{"formula": "HfTi3Ni4Ga2Bi2", "sg": "C2", "xc": "DFT-PBEsol", "unit-cell volume [Å³]": 403.5, "number of formula units Z": 2, "volume per atom [Å³]": 16.81}
{"formula": "CaLa23V7BO48", "sg": "Pm", "xc": "hybrid DFT (HSE06)", "unit-cell volume (80 atoms) [Å³]": 1261, "volume per atom [Å³]": 15.76}
{"formula": "RbLiZrF6", "sg": "P4/nmm", "xc": "DFT (r2SCAN)", "unit-cell volume (18 atoms) [Å³]": 286.9}
{"formula": "Mg5NiO6", "sg": "Amm2", "xc": "r2SCAN+U", "unit-cell volume (Z = 2) [Å³]": 263.8}
{"formula": "ZrReBe intermetallic", "sg": "Pnma", "xc": "DFT-PBEsol", "unit-cell volume (12 atoms) [Å³]": 175.3}
{"formula": "Cs₂(N₃)I", "sg": "P4/mbm", "xc": "r2SCAN+rVV10", "unit-cell volume [Å³]": 350.6, "number of atoms in the cell": 12, "volume per atom [Å³]": 29.22}
{"formula": "Fe₇Al intermetallic", "sg": "I4/mmm", "xc": "r2SCAN+rVV10", "unit-cell volume (16 atoms) [Å³]": 187.8}
{"formula": "Hg₂Cu₃S₃Te₂", "sg": "R3m", "xc": "r2SCAN+D3(BJ)-ATM", "unit-cell volume (hexagonal axes, 30 atoms) [Å³]": 680.4}
{"formula": "Ba₂Cu intermetallic", "sg": "P3̄m1", "xc": "DFT (r2SCAN)", "unit-cell volume [Å³]": 146.8, "number of atoms in the cell": 3}
{"formula": "CaInGe₂Te₄", "sg": "R3̄m", "xc": "DFT (r2SCAN)", "unit-cell volume (hexagonal axes) [Å³]": 701.0, "number of atoms in the cell": 24}
{"formula": "Sb₂Se₂Te", "sg": "C2/m", "xc": "PET-MAD-S 1.6+D3(BJ) (machine-learned potential)", "unit-cell volume (Z = 2) [Å³]": 287.6}
{"formula": "Ge₂Sb₂S₂Te₃", "sg": "Cm", "xc": "PET-OMat-S (machine-learned potential)", "unit-cell volume (Z = 2) [Å³]": 546.8}
{"formula": "ordered Zn₀.₅Cd₀.₅O", "sg": "P4̄m2", "xc": "MACE-MPA-0 (machine-learned potential)", "unit-cell volume (4 atoms) [Å³]": 58.08}
{"formula": "Ba₃AsN", "sg": "C2/m", "xc": "r2SCAN+rVV10", "unit-cell volume [Å³]": 603.0, "number of atoms in the cell": 20}
{"formula": "MgCoGa", "sg": "I4mm", "xc": "hybrid DFT (HSE06)", "remark": "doubtful", "unit-cell volume [Å³]": 93.06, "number of formula units Z": 2, "volume per atom [Å³]": 15.51}
{"formula": "rock-salt YAs", "sg": "Fm-3m", "xc": "DFT (LDA)", "unit-cell volume [Å³]": 185.9, "number of atoms in the cell": 8}
{"formula": "LuScO₂ (lutetium scandium oxide)", "sg": "R3̄m", "xc": "hybrid DFT (HSE06)", "unit-cell volume (hexagonal axes, Z = 3) [Å³]": 191.9}
{"formula": "Mg₃ZnIn₈S₁₆ (magnesium zinc indium sulfide)", "sg": "P4̄m2", "xc": "r2SCAN+rVV10", "unit-cell volume [Å³]": 616.3, "number of atoms in the cell": 28}
{"formula": "TiTaO₄ (titanium tantalum oxide)", "sg": "I4₁md", "xc": "SevenNet-l3i5 (machine-learned potential)", "unit-cell volume (24 atoms) [Å³]": 276.6}
{"formula": "LiIn₃ intermetallic", "sg": "P6₃/mmc", "xc": "revPBE", "unit-cell volume (Z = 2) [Å³]": 202.5}
{"formula": "HfO2", "sg": "P42/nmc", "xc": "WC", "unit-cell volume (6 atoms) [Å³]": 65.42, "volume per atom [Å³]": 10.90}
{"formula": "AgScInAl intermetallic", "sg": "Pmmm", "xc": "DFT (r2SCAN)", "unit-cell volume (4 atoms) [Å³]": 77.38}
{"formula": "CsEuInTe₃ (cesium europium indium telluride)", "sg": "Cmcm", "xc": "r2SCAN+rVV10", "unit-cell volume (24 atoms) [Å³]": 960.0, "volume per atom [Å³]": 40.00}
{"formula": "HfTiSiGe", "sg": "Pm", "xc": "DFT-PBE", "unit-cell volume (8 atoms) [Å³]": 134.1}